Computed values

At the r²SCAN level, Sc2CoAg (space group P4/mmm) shows an imaginary dielectric function ε2 (interband only) at 0.5 eV of 34, an imaginary dielectric function ε2 (interband only) at 0.75 eV of 42, an imaginary dielectric function ε2 (interband only) at 1 eV of 22, an imaginary dielectric function ε2 (interband only) at 1.25 eV of 15, an imaginary dielectric function ε2 (interband only) at 1.5 eV of 14 and an imaginary dielectric function ε2 (interband only) at 2 eV of 13.
According to r2SCAN+U+rVV10, Cu7V6O19 (space group P-1) has an E_form of -1.75 eV/atom.
At the r2SCAN+rVV10 level, Na2Zn3(SeO3)4·2H2O (space group C2/c) shows an effective mass mn* for electrons 2° away from the a axis of 1.7 m_e, an electron effective mass me* along the b direction of 3.9 m_e and an effective electron mass at 2° to the ab-plane normal of 11 m_e.
According to r²SCAN, CaPd4Zn8 (space group I4/mmm) (remark: metallic, and in good metals electrons carry most of the heat) has a Pugh's ductility index (B/G) of 3.04, a longitudinal wave speed cL of 4.44 km s⁻¹, a shear sound velocity of 2.12 km s⁻¹, a mean sound velocity vm of 2.39 km s⁻¹, a TD of 283 K and a theoretical minimum κL of 0.77 W/m-K.
According to vdW-DF2, a (10-10) slab of MnNi3Ga2 (space group P-3m1) (10.5 Å film) (remark: doubtful: it includes the strain energy of another functional's geometry) has a surface energy σ of 0.96 J m⁻².
According to PET-MAD-S 1.6 (machine-learned potential), Al4NP3 (space group Amm2) (remark: without LO-TO splitting) has a highest optical phonon frequency at Γ of 564 cm^-1.
At the r²SCAN level, SrCa3IrO6 (space group C2) shows a splitting between the top valence band and the next same-spin band of 0.00 eV.
At the r2SCAN+U+rVV10 level, Ag2FeBr4 (space group I-42m) shows an electron effective mass of 0.55 m_e.
At the GGA-PBEsol level, a (100) slab of Hg3Zn2Te5 (space group C2) (10.0 Å film) shows a surface ionization energy of 5.26 eV.
At the HSE06 with spin–orbit coupling level, electrons in MgMo2O7 (space group P21/c) shows a Seebeck coefficient S at T = 900 K and doping concentration 1e+18 cm⁻³ of -792 μV K⁻¹, a Seebeck coefficient S at T = 900 K and doping concentration 1e+19 cm⁻³ of -594 μV K⁻¹, a Seebeck coefficient S at T = 900 K and doping concentration 1e+20 cm⁻³ of -396 μV K⁻¹ and a Seebeck coefficient S at T = 900 K and doping concentration 1e+21 cm⁻³ of -197 μV K⁻¹.
According to HSE06 with spin–orbit coupling, holes in HfZr3O8 (space group I-42m) has a Seebeck coefficient S at T = 900 K and doping concentration 1e+18 cm⁻³ of 898 μV K⁻¹, a Seebeck coefficient S at T = 900 K and doping concentration 1e+19 cm⁻³ of 700 μV K⁻¹, a Seebeck coefficient S at T = 900 K and doping concentration 1e+20 cm⁻³ of 501 μV K⁻¹ and a Seebeck coefficient S at T = 900 K and doping concentration 1e+21 cm⁻³ of 304 μV K⁻¹.
At the r2SCAN+rVV10 level, Cs4HgSb2 (space group R-3m) shows a Pugh's ductility index (B/G) of 2.71, a longitudinal wave speed cL of 2.03 km s⁻¹, a shear sound velocity of 1.01 km s⁻¹, a mean sound velocity vm of 1.13 km s⁻¹, a TD of 89 K and a theoretical minimum κL of 0.16 W/m-K.
At the r2SCAN+U level, Co2Ti3V(PO4)6 (space group P1) shows a theoretical direct band gap of 0.79 eV.
At the r2SCAN+rVV10 level, Ga3GeSbAs2 (space group Pmn21) shows a modulus of rigidity (G) of 44 GPa and a Young's modulus of elasticity of 108 GPa.
At the r²SCAN level, Sc3PtCu2In3 (space group P-62m) shows a mean net atomic charge of Sc from Bader analysis of 1.56 e, a mean net atomic charge of Pt from Bader analysis of -1.62 e, a mean net atomic charge of Cu from Bader analysis of -1.20 e and a mean net atomic charge of In from Bader analysis of -0.22 e.
According to r2SCAN with spin–orbit coupling, electrons in SrAg2Si2 (space group I4/mmm) (remark: The undoped crystal's own electrons and holes change the coefficient by 10 μV/K or more up to 10²¹ per cm³ at 300 K, up to 10²¹ at 600 K and up to 10²¹ at 900 K, and the second set's often at heavier doping and lower temperature too. Those values, of which some even have their sign reversed, hang on the overlap, and on giving electrons and holes the same relaxation time. r2SCAN can close a real gap) has a Seebeck coefficient S at T = 900 K and doping concentration 1e+18 cm⁻³ of 1 μV K⁻¹, a Seebeck coefficient S at T = 900 K and doping concentration 1e+19 cm⁻³ of 1 μV K⁻¹, a Seebeck coefficient S at T = 900 K and doping concentration 1e+20 cm⁻³ of 1 μV K⁻¹ and a Seebeck coefficient S at T = 900 K and doping concentration 1e+21 cm⁻³ of 2 μV K⁻¹.
At the HSE level, Ag16Al7B8AsO32 (space group I-4) shows a mean atomic volume of 11.1 Å³/atom.
At the r²SCAN level, FeRhSe4 (space group P21/c) shows a mean atomic volume of 18.4 Å³/atom.
At the r²SCAN level, PdPtAgB (space group R3m) shows a shortest Pt–B bond length of 2.09 Å, a shortest Pd–B bond length of 2.19 Å and a shortest Pd–Ag bond length of 2.85 Å.
According to r²SCAN, Co6GaAl5 (space group Cmmm) has a logarithmic volume derivative of the magnetic moment of 4.66 and an incompressibility K of 175 GPa.
At the r²SCAN level, La5YN6 (space group C2/m) shows an electron effective mass me* at 2° to [101] of 0.24 m_e, an electron effective mass me* along the b direction of 0.25 m_e and an electron effective mass me* at 2° to [10−1] of 0.30 m_e.
According to r2SCAN+U, Ba2MnIrO6 (space group Fm-3m) has a mean Ba on-site force constant of 98 N/m, a mean Mn on-site force constant of 102 N/m, a mean Ir on-site force constant of 579 N/m and a mean O on-site force constant of 146 N/m.
According to r2SCAN+rVV10, Eu5Cd2Sb5O (space group Cmcm) has a site-projected magnetic moment of O of -0.11 μB.
At the PET-MAD-S 1.6+D3(BJ) (machine-learned potential) level, Zn3CdAt8 (space group P-3m1) shows a modulus of rigidity (Hill average) of 10.25 GPa, a Hill-averaged Young's modulus of 26.74 GPa, a C11 of 46.11 GPa, a C12 of 22.12 GPa, a C13 of 10.92 GPa and a C33 of 31.94 GPa.